First-principles data

barium tetrafluoridobromate(III) (I-4) | HSE06 | calculated bandgap energy 5.2 eV
C8H4Cu3IN8 (C2/m) | r2SCAN+rVV10 | EFG Vzz (I) -11.6 ×10²¹ V/m² | I quadrupolar asymmetry parameter ηQ 0.35 | abs(CQ) for I 194 MHz | highest nuclear quadrupole resonance frequency of iodine 56.8 MHz
Yb2IrGe2 (C2/m) | r²SCAN | occupation n_4s per Ge atom 1.2 | DOS-weighted average of E − EF over occupied Ge 4s states -8.84 eV | occupation n_4p per Ge atom 2.8 | DOS-weighted average of E − EF over occupied Ge 4p states -2.93 eV
BaGeTeO6 (P-6c2) | HSE06 | calculated lowest direct bandgap 5.26 eV | calculated Eg (with SOC) 4.95 eV
SnSeS (P63mc), for T = 300 K | r2SCAN+rVV10 | median group velocity of heat-carrying phonons along the direction of highest thermal conductivity 2.2 km s⁻¹ | median phonon lifetime (heat-carrying modes, κ_max direction) 12 ps
Mo4Ag (I4/m) | SevenNet-l3i5 (machine-learned potential) | elastic constant C44 43.35 GPa | Poisson's ratio (Voigt–Reuss–Hill average) 0.405 | polycrystalline longitudinal elastic wave velocity vl 5.158 km s⁻¹ | polycrystalline transverse sound velocity 2.062 km s⁻¹ | Debye temperature derived from elastic moduli 274.2 K
3R-silver aluminum oxide, for T = 600 K | r²SCAN | frequency at which the normalised accumulated lattice thermal conductivity reaches 50% 137 cm-1 | frequency at which the normalised accumulated lattice thermal conductivity reaches 90% 409 cm-1
SmScP2 (R-3m) | LDA | total magnetic moment per atom 1.3 Bohr magnetons per atom
zinc gallium oxide (Imma), Zn self-interstitial (Zn(i)), in the growth limit that most favours this defect | r2SCAN with HSE06 band edges (remark: further charges may be stable) | E_form at the VBM (q = 0) 4.75 eV
Pt4Sn (I4/m) | r²SCAN | colour parameter L* 82 | redness (a*) -1 | colour coordinate b* 8 | C* 8
In0.37Sn0.34Zn0.29O1.525 glass | r2SCAN+rVV10 (remark: a learned potential made the glass) | Cahill-Pohl minimum thermal conductivity at 300 K 0.93 W m-1 K-1 | high-temperature minimum thermal conductivity (Cahill model) 1.0 W m-1 K-1 | speed of sound (longitudinal) 5.04 km s⁻¹ | transverse sound velocity 2.57 km s⁻¹
PdB2O4 (I-42d), holes | r2SCAN+SOC (remark: The undoped crystal's own electrons and holes change the coefficient by 10 μV/K or more up to 10¹⁹ per cm³ at 900 K, and the second set's often at heavier doping and lower temperature too. Those values hang on the gap, and on giving electrons and holes the same relaxation time. r2SCAN usually makes a gap too narrow. HSE06 gives these bands a gap of 2.92 eV; The holes are so heavy that they may hop rather than move in bands, which the calculation assumes) | thermoelectric power (TEP) at 600 K with doping of 1e+18 per cubic centimetre 748 uV/K | thermoelectric power (TEP) at 600 K with doping of 1e+19 per cubic centimetre 549 uV/K | thermoelectric power (TEP) at 600 K with doping of 1e+20 per cubic centimetre 351 uV/K | thermoelectric power (TEP) at 600 K with doping of 1e+21 per cubic centimetre 152 uV/K